KSb2Se4 (space group P-1, No. 2) by AMSET (on HSE06's bands) → electron mobility in the photodiode 22.0 cm² V⁻¹ s⁻¹, hole mobility in the photodiode 13.7 cm² V⁻¹ s⁻¹
CdGeO6Te (space group P312, No. 149) by AMSET (on r²SCAN's bands) → electron mobility in the photodiode 91.7 cm² V⁻¹ s⁻¹, hole mobility in the photodiode 3.5 cm² V⁻¹ s⁻¹